r²SCAN predicts that rhombohedral rubidium bromate [No. 160] has a maximum longitudinal piezoelectric coefficient e33* of 0.60 C/m², a longitudinal d_max of 24.1 pC/N, a highest shear-mode piezoelectric charge coefficient of 23.1 pC/N, a magnitude of dh of 18.6 pC/N, a piezoelectric voltage constant g33 maximized over crystal orientation of 390 mV m/N and a max. thickness-mode k² of 20.9 %.
r²SCAN gives tetragonal ZnSrBaN2 [No. 107] a maximum longitudinal piezoelectric coefficient e33* of 0.40 C/m², a longitudinal d_max of 5.6 pC/N, a highest shear-mode piezoelectric charge coefficient of 12.0 pC/N, a magnitude of dh of 4.1 pC/N, a piezoelectric voltage constant g33 maximized over crystal orientation of 33.4 mV m/N and a max. thickness-mode k² of 0.7 %.
r2SCAN+rVV10 and r2SCAN gives rhombohedral Al2Zn3Te6 [No. 146] a maximum longitudinal piezoelectric coefficient e33* of 0.10 C/m², a longitudinal d_max of 2.0 pC/N, a highest shear-mode piezoelectric charge coefficient of 3.5 pC/N, a magnitude of dh of 1.6 pC/N, a piezoelectric voltage constant g33 maximized over crystal orientation of 23.2 mV m/N and a max. thickness-mode k² of 0.2 %.
r²SCAN predicts that monoclinic Zn3TeS2 [No. 9] has a maximum longitudinal piezoelectric coefficient e33* of 0.03 C/m², a longitudinal d_max of 0.3 pC/N, a highest shear-mode piezoelectric charge coefficient of 0.5 pC/N, a magnitude of dh of 0.3 pC/N, a piezoelectric voltage constant g33 maximized over crystal orientation of 3.4 mV m/N and a max. thickness-mode k² of 0.0 %.